Simulation summary

crystal & symmetry & method & result \\
\hline
Tl3Ba2US6 & C2/m & r²SCAN+rVV10 & EFG tensor eigenvalue Vzz for Ba 7.23 ×10²¹ V/m²; ηQ(Ba) 0.35; magnitude of the Ba quadrupole coupling constant 41.2 MHz; max. NQR freq. (Ba) 21.0 MHz \\
YTiAs & No. 129 & r2SCAN & Curie point Tc 170 K; T_ord (mean field) 255 K; Weiss temperature θW 245 K; energy width of the spin-wave spectrum 424 meV \\
Zr3(AsO4)4(O2)2 & No. 2 & r2SCAN & energy above the ground-state hull 74 meV/atom; cohesive energy 5.04 eV per atom; volumetric mass density 3.42 g/cm^3 \\
SiCO4 & No. 1 & r2SCAN & mean electronic dielectric constant ε∞ 2.358; direction-averaged n(0) 1.536 \\